Computed values

Cs3MnH5 (space group I4/mcm) by r2SCAN meta-GGA => H-induced volumetric strain with respect to the empty framework -27.8 %, mean binding energy E$_{b}$ of the H atoms 0.87 eV, energy of the fully H-extracted structure relative to competing phases 508 meV/atom